First-principles data

| Crystal | Symmetry | Theory | Result |
|---|---|---|---|
| wolframite-type TaScO$_{4}$ | P2/c | DFT (PBEsol) | unit cell volume 138.5 Å³; number of atoms in the cell 12 |
| ordered CdSe$_{0.5}$S$_{0.5}$ | P$\bar{4}$m2 | PET-OMat-S+D3(BJ) (machine-learned potential) | unit cell volume 107.6 Å³; number of atoms in the cell 4 |
| V2O5 | Pnma | r2SCAN+U+rVV10 | unit cell volume 403.2 Å³; number of atoms in the cell 28; volume per atom 14.40 Å³ |
| HfNiSi2 | Pmn21 | DFT (PBE) | unit cell volume 113.8 Å³; number of formula units Z 2; volume per atom 14.22 Å³ |
| orthorhombic aluminum titanium oxide AlTiO₃ | Pnma | r2SCAN+U | unit cell volume (Z = 4) 179.8 Å³ |
| ZnCd$_{5}$S$_{4}$Se$_{2}$ | P3m1 | DFT (r2SCAN) | unit cell volume (12 atoms) 306.1 Å³ |
| AlNb$_{3}$N$_{4}$ | P$\bar{6}$m2 | DFT (PBE) | unit cell volume (Z = 1) 84.10 Å³; volume per atom 10.51 Å³ |
| ZrSc$_{2}$SrO$_{6}$ | R32 | rigid-ion Morse (force field) | unit cell volume (hexagonal axes, 30 atoms) 382.9 Å³; volume per atom 12.76 Å³ |
| Pb$_{3}$BaF$_{8}$ | Pm$\bar{3}$m | PET-MAD-S 1.6 (machine-learned potential) | unit cell volume (Z = 1) 215.7 Å³ |
| Cu$_{3}$Ag$_{3}$P$_{2}$S$_{8}$ | P1 | r2SCAN+rVV10 | unit cell volume 302.4 Å³; number of atoms in the cell 16; volume per atom 18.90 Å³ |
| TaGaO$_{4}$ | Pnc2 | DFT (r2SCAN) | unit cell volume (Z = 2) 127.6 Å³ |
| ordered In$_{0.8}$Al$_{0.2}$P$_{0.8}$As$_{0.2}$ | Imm2 | PET-OMat-S (machine-learned potential) | unit cell volume 515.2 Å³; number of atoms in the cell 20 |